Calculated properties

GFN1-xTB (tight binding) run on body-centered cubic silver finished: cell volume = 38.13 Å³, number of atoms in the cell = 2, volume per atom = 19.07 Å³
DFT-PBEsol run on LaMg4 (Fmmm) finished: unit cell volume (Z = 4) = 538.8 Å³
PBE0 run on TaPt3 (P21/m, No. 11) finished: cell volume (16 atoms) = 247.8 Å³, volume per atom = 15.49 Å³
PET-OMat-S (machine-learned potential) run on Nb6CoRh (Pm-3, No. 200) finished: unit cell volume (8 atoms) = 135.5 Å³, volume per atom = 16.93 Å³
DFT-PBEsol run on ZnCuSn2O6 (R3, No. 146) finished: unit cell volume (hexagonal axes, 30 atoms) = 340.9 Å³, volume per atom = 11.37 Å³
DFT (r2SCAN) run on PtZn2Ga (P63/mmc, No. 194) finished: volume of the conventional unit cell = 125.0 Å³, number of formula units Z = 2
DFT (r2SCAN) run on In2PBi (I-42d, No. 122) finished: cell volume (16 atoms) = 502.7 Å³
DFT-PBEsol run on LiLaAg2 (P4/mmm, No. 123) finished: cell volume = 89.06 Å³, number of atoms in the cell = 4
PET-MAD-S 1.6 (machine-learned potential) run on Cs2GeF2Cl4 (I4/mmm, No. 139) finished: unit cell volume (18 atoms) = 508.9 Å³, volume per atom = 28.27 Å³
r2SCAN+U run on Ni2FeF7 (P21212, No. 18) finished: unit cell volume = 454.4 Å³, number of atoms in the cell = 40
DFT (r2SCAN) run on TiTa2Ge6 (C222) finished: volume of the unit cell (Z = 2) = 286.2 Å³
HSE06+D3 run on KBNH5 (P21/c) finished: conventional cell volume (Z = 4) = 353.3 Å³
DFT (r2SCAN) run on Ti3Mo3Sb2 (R32) finished: unit cell volume (hexagonal axes) = 399.8 Å³, number of formula units Z = 3, volume per atom = 16.66 Å³
DFT (LDA) run on Ti3PbO (Pm-3m, No. 221) (remark: doubtful) finished: volume of the unit cell (Z = 1) = 71.40 Å³
DFT (r2SCAN) run on NaLiZn2Bi2 (P-3m1, No. 164) finished: cell volume V = 145.6 Å³, number of formula units Z = 1
DFT (r2SCAN) run on Zr3CN (R-3, No. 148) finished: volume of the conventional unit cell (hexagonal axes, Z = 6) = 449.0 Å³
r2SCAN+rVV10 run on Sc3HfN4 (Cmmm, No. 65) finished: cell volume V (16 atoms) = 181.3 Å³, volume per atom = 11.33 Å³
DFT-PBE run on KScMg2F8 (Cm, No. 8) finished: unit-cell volume (24 atoms) = 326.8 Å³
optB88-vdW run on Li2EuGeS4 (I-42m, No. 121) finished: unit cell volume = 327.4 Å³, number of atoms in the cell = 16
DFT-PBEsol run on PbAl2ZrO6 (R32, No. 155) finished: unit cell volume (hexagonal axes, Z = 3) = 312.5 Å³
PBE+D3(BJ) run on Mg2Zn2Br3Cl5 (P1, No. 1) finished: cell volume V (12 atoms) = 280.1 Å³
hybrid DFT (HSE06) run on Ag2HgGeS2Se2 (Fmm2, No. 42) finished: volume of the unit cell (Z = 4) = 800.9 Å³
rev-vdW-DF2 run on GeBi2Sb2Se7 (P3m1, No. 156) finished: cell volume (12 atoms) = 324.5 Å³
rev-vdW-DF2 run on InAlN2 (R3m, No. 160) finished: unit cell volume (hexagonal axes) = 319.2 Å³, number of formula units Z = 6